{"compound": "Nb2Ru5B2Sb", "space_group": "P4/mbm, tetragonal", "method": "r2SCAN", "Re ε_r at 633 nm wavelength": 19, "imaginary part of the dielectric function at 633 nm": 28}
{"compound": "intermetallic ScRhSn", "space_group": "P-62m, hexagonal", "method": "r2SCAN", "Re ε_r at 633 nm wavelength": 15, "imaginary part of the dielectric function at 633 nm": 21}
{"compound": "CaPd4AuSn2", "space_group": "R-3m", "method": "r2SCAN", "Re ε_r at 633 nm wavelength": -1.6, "imaginary part of the dielectric function at 633 nm": 10}
{"compound": "indium tin selenide InSn3Se4", "space_group": "P4/mmm, tetragonal", "method": "r2SCAN+rVV10", "Re ε_r at 633 nm wavelength": 11, "imaginary part of the dielectric function at 633 nm": 27}
{"compound": "intermetallic Ca3Pd3Sn", "space_group": "Cmcm, orthorhombic", "method": "r2SCAN", "Re ε_r at 633 nm wavelength": -5.8, "imaginary part of the dielectric function at 633 nm": 8.9}
{"compound": "intermetallic Ir2MoGa", "space_group": "P4/mmm, tetragonal", "method": "r2SCAN", "Re ε_r at 633 nm wavelength": 6.5, "imaginary part of the dielectric function at 633 nm": 42}
{"compound": "Sr2Au3Sn4Bi", "space_group": "P-4m2", "method": "r2SCAN", "Re ε_r at 633 nm wavelength": -1.7, "imaginary part of the dielectric function at 633 nm": 23}
{"compound": "Sc5Mg4Rh", "space_group": "P4/mmm", "method": "r2SCAN", "Re ε_r at 633 nm wavelength": -3.6, "imaginary part of the dielectric function at 633 nm": 13}
{"compound": "AgInGa11", "space_group": "C2/m", "method": "r2SCAN", "Re ε_r at 633 nm wavelength": -44, "imaginary part of the dielectric function at 633 nm": 28}
{"compound": "rubidium gold oxide Rb4AuO", "space_group": "Cmcm, orthorhombic", "method": "r2SCAN+rVV10", "Re ε_r at 633 nm wavelength": 0.88, "imaginary part of the dielectric function at 633 nm": 1.1}
{"compound": "intermetallic TaPdAu", "space_group": "Imm2, orthorhombic", "method": "r2SCAN", "Re ε_r at 633 nm wavelength": 2.5, "imaginary part of the dielectric function at 633 nm": 22}
{"compound": "strontium nickel germanide SrNi2Ge", "space_group": "P6_3/mmc, hexagonal", "method": "r2SCAN", "Re ε_r at 633 nm wavelength": -1.1, "imaginary part of the dielectric function at 633 nm": 9.6}
{"compound": "intermetallic ScZr12Al3", "space_group": "P4/mmm, tetragonal", "method": "r2SCAN", "Re ε_r at 633 nm wavelength": -4.0, "imaginary part of the dielectric function at 633 nm": 23}
{"compound": "intermetallic MnNi2Pd", "space_group": "P4/mmm, tetragonal", "method": "r2SCAN", "Re ε_r at 633 nm wavelength": 5.4, "imaginary part of the dielectric function at 633 nm": 26}
{"compound": "intermetallic Pd5AuIn2", "space_group": "Pbam, orthorhombic", "method": "r2SCAN", "Re ε_r at 633 nm wavelength": -13, "imaginary part of the dielectric function at 633 nm": 29}
{"compound": "Ag2Zn", "space_group": "I4/mmm", "method": "r2SCAN", "Re ε_r at 633 nm wavelength": -20, "imaginary part of the dielectric function at 633 nm": 2.7}
{"compound": "zirconium tin nitride Zr6SnN", "space_group": "R-3, rhombohedral", "method": "r2SCAN", "Re ε_r at 633 nm wavelength": 2.3, "imaginary part of the dielectric function at 633 nm": 22}
{"compound": "BaIn2Sn2", "space_group": "I4/mmm", "method": "r2SCAN", "Re ε_r at 633 nm wavelength": 1.7, "imaginary part of the dielectric function at 633 nm": 23}
{"compound": "intermetallic CrFeIr6", "space_group": "P4/mmm, tetragonal", "method": "r2SCAN", "Re ε_r at 633 nm wavelength": -9.1, "imaginary part of the dielectric function at 633 nm": 40}
{"compound": "Y8Sb3Te4S", "space_group": "R-3m, rhombohedral", "method": "r2SCAN+rVV10", "Re ε_r at 633 nm wavelength": 4.4, "imaginary part of the dielectric function at 633 nm": 5.3}
{"compound": "intermetallic Ti2Rh5Au", "space_group": "Pbam, orthorhombic", "method": "r2SCAN", "Re ε_r at 633 nm wavelength": 3.6, "imaginary part of the dielectric function at 633 nm": 43}
{"compound": "A-site-ordered BaLaMn2O6", "method": "r2SCAN+U", "Re ε_r at 633 nm wavelength": 1.1, "imaginary part of the dielectric function at 633 nm": 3.6}
{"compound": "intermetallic Sc5Rh6In", "space_group": "Immm, orthorhombic", "method": "r2SCAN", "Re ε_r at 633 nm wavelength": -4.6, "imaginary part of the dielectric function at 633 nm": 12}
{"compound": "Rh2CuIn", "space_group": "P4/mmm", "method": "r2SCAN", "Re ε_r at 633 nm wavelength": -1.9, "imaginary part of the dielectric function at 633 nm": 20}